Task: estimate the r2SCAN+U result for BiCrTiO6 (P4_2nm, #102) (calculated at 600 K).
Answer: 50% thermal conductivity accumulation frequency at 100 nm grain size 84 cm^-1 and 90% thermal conductivity accumulation frequency at 100 nm grain size 274 cm^-1

Task: estimate the r2SCAN result for ScRhGa (Pnma, #62).
Answer: ρλ along the worst axis 21.5 ×10⁻¹⁶ Ω m²